Simulation summary

We ran r2SCAN+rVV10 on amorphous 59SnO2-41ZnO (mol%) (remark: a learned potential made the glass; this method failed its lab check; its conductivities tend to be low) and found that its harmonic (Allen-Feldman) thermal conductivity at 600 K is 0.931 W/m-K.
When amorphous Si30Ge19S37Te14 is calculated with r2SCAN+rVV10 (remark: a learned potential made the glass; this method failed its lab check; its conductivities tend to be low), the harmonic (Allen-Feldman) thermal conductivity at 600 K is 0.208 W/m-K.
We ran r2SCAN+rVV10 on amorphous Hf0.59Zr0.41O1.021N0.653 (remark: a learned potential made the glass; this method failed its lab check; its conductivities tend to be low) and found that its harmonic (Allen-Feldman) thermal conductivity at 100 K is 0.410 W/m-K, its harmonic (Allen-Feldman) thermal conductivity at 150 K is 0.569 W/m-K, its harmonic (Allen-Feldman) thermal conductivity at 200 K is 0.689 W/m-K, its harmonic (Allen-Feldman) thermal conductivity at 250 K is 0.777 W/m-K, its harmonic (Allen-Feldman) thermal conductivity at 400 K is 0.918 W/m-K and its harmonic (Allen-Feldman) thermal conductivity at 500 K is 0.962 W/m-K.
When amorphous 54.8TiO2-37.6SiO2-7.5Ta2O5 (mol%) is calculated with r2SCAN+rVV10 (remark: a learned potential made the glass; this method failed its lab check; its conductivities tend to be low), the harmonic (Allen-Feldman) thermal conductivity at 100 K is 0.399 W/m-K, the harmonic (Allen-Feldman) thermal conductivity at 150 K is 0.551 W/m-K, the harmonic (Allen-Feldman) thermal conductivity at 200 K is 0.660 W/m-K, the harmonic (Allen-Feldman) thermal conductivity at 250 K is 0.741 W/m-K, the harmonic (Allen-Feldman) thermal conductivity at 400 K is 0.885 W/m-K and the harmonic (Allen-Feldman) thermal conductivity at 500 K is 0.936 W/m-K.
When amorphous 57.5HfO2-14.9Y2O3-27.6SiO2 (mol%) is calculated with r2SCAN+rVV10 (remark: a learned potential made the glass; this method failed its lab check; its conductivities tend to be low), the harmonic (Allen-Feldman) thermal conductivity at 600 K is 0.875 W/m-K.
We ran r2SCAN+rVV10 on amorphous Hf36Al35Zr29 oxynitride with 38% N (remark: a learned potential made the glass; this method failed its lab check; its conductivities tend to be low) and found that its harmonic (Allen-Feldman) thermal conductivity at 600 K is 1.04 W/m-K.
We ran r2SCAN+rVV10 on amorphous C64Si36 (ρ = 2.043 g/cm³) (remark: a learned potential made the glass; this method failed its lab check; its conductivities tend to be low) and found that its harmonic (Allen-Feldman) thermal conductivity at 100 K is 0.369 W/m-K, its harmonic (Allen-Feldman) thermal conductivity at 150 K is 0.562 W/m-K, its harmonic (Allen-Feldman) thermal conductivity at 200 K is 0.699 W/m-K, its harmonic (Allen-Feldman) thermal conductivity at 250 K is 0.794 W/m-K, its harmonic (Allen-Feldman) thermal conductivity at 400 K is 0.944 W/m-K and its harmonic (Allen-Feldman) thermal conductivity at 500 K is 0.992 W/m-K.
When amorphous Zn65In25Sn10 oxide is calculated with r2SCAN+rVV10 (remark: a learned potential made the glass; this method failed its lab check; its conductivities tend to be low), the harmonic (Allen-Feldman) thermal conductivity at 600 K is 0.899 W/m-K.
We ran r2SCAN+rVV10 on amorphous Si36Ge28Se36 (remark: a learned potential made the glass; this method failed its lab check; its conductivities tend to be low) and found that its harmonic (Allen-Feldman) thermal conductivity at 100 K is 0.194 W/m-K, its harmonic (Allen-Feldman) thermal conductivity at 150 K is 0.216 W/m-K, its harmonic (Allen-Feldman) thermal conductivity at 200 K is 0.226 W/m-K, its harmonic (Allen-Feldman) thermal conductivity at 250 K is 0.232 W/m-K, its harmonic (Allen-Feldman) thermal conductivity at 400 K is 0.239 W/m-K and its harmonic (Allen-Feldman) thermal conductivity at 500 K is 0.241 W/m-K.
When amorphous As24Se39Te37 is calculated with r2SCAN+rVV10 (remark: a learned potential made the glass; this method failed its lab check; its conductivities tend to be low), the harmonic (Allen-Feldman) thermal conductivity at 100 K is 0.126 W/m-K, the harmonic (Allen-Feldman) thermal conductivity at 150 K is 0.131 W/m-K, the harmonic (Allen-Feldman) thermal conductivity at 200 K is 0.133 W/m-K, the harmonic (Allen-Feldman) thermal conductivity at 250 K is 0.134 W/m-K, the harmonic (Allen-Feldman) thermal conductivity at 400 K is 0.135 W/m-K and the harmonic (Allen-Feldman) thermal conductivity at 500 K is 0.135 W/m-K.
When amorphous Al0.48Hf0.42Si0.05Zr0.05O1.012N0.499 is calculated with r2SCAN+rVV10 (remark: a learned potential made the glass; this method failed its lab check; its conductivities tend to be low), the harmonic (Allen-Feldman) thermal conductivity at 600 K is 1.00 W/m-K.
We ran r2SCAN+rVV10 on amorphous 73.9In2O3-26.1ZnO (mol%) (remark: a learned potential made the glass; this method failed its lab check; its conductivities tend to be low) and found that its harmonic (Allen-Feldman) thermal conductivity at 100 K is 0.449 W/m-K, its harmonic (Allen-Feldman) thermal conductivity at 150 K is 0.583 W/m-K, its harmonic (Allen-Feldman) thermal conductivity at 200 K is 0.675 W/m-K, its harmonic (Allen-Feldman) thermal conductivity at 250 K is 0.738 W/m-K, its harmonic (Allen-Feldman) thermal conductivity at 400 K is 0.831 W/m-K and its harmonic (Allen-Feldman) thermal conductivity at 500 K is 0.858 W/m-K.